r2SCAN gives orthorhombic W3Rh5 (Amm2) a formation enthalpy of -0.19 eV atom⁻¹.

revTPSS predicts that monoclinic KYbSiS4 (P2_1) has a formation enthalpy of -1.37 eV atom⁻¹.

r2SCAN gives orthorhombic Mo2Ni6Ir (Fmmm) a formation enthalpy of 0.01 eV atom⁻¹.

r2SCAN gives KPtIO6 (P312) a formation enthalpy of -0.78 eV atom⁻¹.

r2SCAN gives monoclinic Li2NiO3 (C2/m) a formation enthalpy of -1.67 eV atom⁻¹.

r²SCAN+rVV10 gives trigonal Mg2GeBr6 (P-31m) a formation enthalpy of -1.32 eV atom⁻¹.

r2SCAN predicts that monoclinic Y3Pd2Sn4 (C2/m) has a formation enthalpy of -0.80 eV atom⁻¹.

rVV10 predicts that orthorhombic barium magnesium tetrafluoride (BaMgF4) (Cmc2_1) has a formation enthalpy of -3.89 eV atom⁻¹.

r²SCAN+rVV10 gives orthorhombic LaCuSiTe4 (I222) a formation enthalpy of -0.69 eV atom⁻¹.

r²SCAN+U predicts that trigonal K3Fe(PO4)2 (P-3m1) has a formation enthalpy of -2.40 eV atom⁻¹.

rev-vdW-DF2 predicts that tetragonal TaRu2Pt (I-4m2) (remark: doubtful: it includes the strain energy of another functional's geometry) has a formation enthalpy of -0.38 eV atom⁻¹.

r2SCAN predicts that Li3PmY2S6 (C2/m) has a formation enthalpy of -2.10 eV atom⁻¹.

r2SCAN predicts that hexagonal W3GaC2 (P6_3/mmc) has a formation enthalpy of 0.16 eV atom⁻¹.

OFR2 predicts that monoclinic InGaAl2SbAs3 (Cm) (remark: doubtful: it includes the strain energy of another functional's geometry) has a formation enthalpy of -0.12 eV atom⁻¹.

r2SCAN gives Ti2RhC (R-3m) a formation enthalpy of -0.80 eV atom⁻¹.

r²SCAN+rVV10 predicts that triclinic C6H5O4N3 (P-1) has a formation enthalpy of -0.10 eV atom⁻¹.